r2SCAN+rVV10, harmonic, at constant volume predicts that rhombohedral Al4C3 (R-3m) has a r²SCAN-calculated harmonic lattice heat capacity C<sub>v</sub> at 298 K of 114.1 J/(mol K). In the lab, it shows a heat capacity of 116.08 J/(mol K) (298.15 K).
r2SCAN, harmonic, at constant volume predicts that In<sub>8</sub>Ge<sub>6</sub>BPO<sub>28</sub> (Cm) has a r²SCAN-calculated harmonic lattice heat capacity C<sub>v</sub> at 298 K of 788 J/(mol K).
r2SCAN, harmonic, at constant volume gives Li4Ga3AlGe4 (P-4m2) a r²SCAN-calculated harmonic lattice heat capacity C<sub>v</sub> at 298 K of 269 J/(mol K).
r2SCAN, harmonic, at constant volume predicts that TiTaN (P3m1) has a r²SCAN-calculated harmonic lattice heat capacity C<sub>v</sub> at 298 K of 59.7 J/(mol K).
r2SCAN, harmonic, at constant volume gives Pd5Cd2Tl (I4/mmm) a r²SCAN-calculated harmonic lattice heat capacity C<sub>v</sub> at 298 K of 193.6 J/(mol K).
r2SCAN, harmonic, at constant volume predicts that NbFeSn (F-43m) has a r²SCAN-calculated harmonic lattice heat capacity C<sub>v</sub> at 298 K of 69.9 J/(mol K).
r2SCAN, harmonic, at constant volume gives MgNb<sub>6</sub>O<sub>16</sub> (P1) a r²SCAN-calculated harmonic lattice heat capacity C<sub>v</sub> at 298 K of 426 J/(mol K).
r2SCAN, harmonic, at constant volume predicts that Ca<sub>2</sub>PbSnSi<sub>2</sub>O<sub>10</sub> (P-1) has a r²SCAN-calculated harmonic lattice heat capacity C<sub>v</sub> at 298 K of 285 J/(mol K).